{"formula": "CoAlW2O8", "sg": "P-1", "xc": "r2SCAN+U", "max. atomic-sphere spin moment m_s [Bohr magnetons]": 2.52}
{"formula": "Y2FeAlO6", "sg": "P2_1/c", "xc": "r2SCAN+U", "max. atomic-sphere spin moment m_s [Bohr magnetons]": 3.99, "E(best non-AM order) − E(best AM order) [meV per magnetic atom]": -0.9}